Ge3TeSSe4 (P3m1), on the lattice of Pt3TeSSe4 by r2SCAN+D3(BJ) -> reflectance at 589 nm 61.88 %, refractive index at 589 nm 2.677, extinction coefficient at 589 nm 3.817, refractive index at 193 nm 1.073, extinction coefficient at 193 nm 2.293